First-principles data

Ca2Ru5Ga9 in I4/mmm, No. 139 by r²SCAN (remark: metallic, and in good metals electrons carry most of the heat) → K/μ 1.79, speed of sound (longitudinal) 5.46 km s⁻¹, vt 3.09 km s⁻¹, Debye sound velocity vD 3.43 km s⁻¹, ΘD 408 K, minimum lattice contribution to the thermal conductivity 1.0 W m-1 K-1
RbAg2PSeS3 in Cm by r²SCAN → electron effective mass in a direction tilted 17 degrees from the perpendicular to the ab plane 0.22 m_0, me*[010] 0.23 m_0, effective mass mn* for electrons 17° away from the a axis 0.32 m_0